| compound | space group | theory | remark | result |
|---|---|---|---|---|
| Ni3Co2RuTa2 | #38 | r²SCAN | another spin order may be lower | total magnetic moment 1.74 μB/formula unit |
| Cu2OF3 | #148 | r²SCAN | - | total magnetization per formula unit 3.0 Bohr magnetons |